According to DFT-HSE06, triclinic CaNi₂(P₂O₇)₂ in P1 has a magnitude of the largest Ni magnetic moment within atomic spheres of 1.82 μ_B and a magnitude of the largest O magnetic moment within atomic spheres of 0.41 μ_B. According to DFT-r2SCAN, RbSbO(OH)4 in P-1 has a mean Rb Bader volume of 26.1 Å^3, a mean Sb Bader volume of 9.0 Å^3, a mean O Bader volume of 16.7 Å^3 and a mean H Bader volume of 1.9 Å^3. According to r2SCAN+rVV10, Ca2AuSb in Amm2 has an unscreened free-electron (Drude) plasma energy of 1.34 eV, a smallest principal Drude plasma energy ħω_p of 0.93 eV, an energy of the lowest plasmon mode of 11.79 eV, a percentage of solar radiation absorbed by an opaque slab of 60 %, a light transmittance τv of a 10 nm layer of 27 % and a width of the hyperbolic frequency range of 0.00 eV. At the DFT-r2SCAN level, BaPtAg2In4 in R-3m shows a Ba-site Vzz of -1.36 ×10²¹ V/m², a Ba quadrupolar asymmetry parameter ηQ of 0.00, a Ba quadrupolar coupling constant CQ (absolute value) of 7.74 MHz, a highest Ba NQR frequency of 3.87 MHz and an Ag quadrupolar asymmetry parameter ηQ of 0.00. According to DFT-r2SCAN, monoclinic Sr₂IrInO₆ in C2/m (+0.75% biaxial strain in the (001) plane) has a longest In–neighbour distance in the first coordination sphere of 2.146 Å and a relative change in the (001) interplanar spacing of -0.853 %. According to r2SCAN+U, monoclinic Ba₂CaCuMo₂F₁₄ in C2/c has an E(VB) − E(VB−1) in the spin channel of the valence-band maximum of 0.00 eV and an absolute VBM↑–VBM↓ separation of 1.36 eV. According to HISS, tetragonal Y₂CuAgC in P4/mmm has a K0 of 93 GPa. At the HSE06 + spin-orbit coupling level, the AlSb₀.₅₆₂₅As₀.₄₃₇₅/MgTe₀.₁₂₅Se₀.₈₇₅ interface grown on InP(110) (remark: this method failed a lab check: barrier for electrons) shows an electron barrier from AlSb0.5625As0.4375 into MgTe0.125Se0.875 of -0.060 eV. According to r2SCAN shifted to the HSE06 gap, orthorhombic La₂Si₄CN₆ in Pnma has a long-wavelength refractive index of 2.32, an ε_inf of 5.37, an index of refraction n for 589 nm light of 2.39, a Δn (long-wavelength limit) of 0.049, a 589 nm birefringence of 0.056 and an Abbe value of 24. According to PBEsol+D3, triclinic KNa₂Pb₂Cl₈ in P1̄ has a theoretical bandgap energy of 0.00 eV. According to r2SCAN+D3(BJ), rhombohedral CsRb₂LuI₆ in R3 (remark: doubtful: it includes the strain energy of another functional's geometry) has an enthalpy of formation of -1.87 eV per atom. At the DFT-r2SCAN level, rhombohedral Ba₄Bi₃CdO₁₂ in R3̄c (wavelength: 555, thickness: 200) shows a minimum plasma energy over polarizations of 2.40 eV, a principal plasma energy ratio ħω_p,mid/ħω_p,max of 0.96, a width of the transparency window above the lowest plasmon of 0.95 eV, an optical reflectivity at a wavelength of 555 nm of 18 %, a plasmonic FOM (−Re ε/Im ε) at 555 nm of 0.00 and a lightness index L* of 48.